Simulation summary

Formula & Symmetry & Method & Compression modulus [GPa] \\
\hline
Ga2SiSr2 & C2/m, #12 & DFT-r2SCAN & 44 \\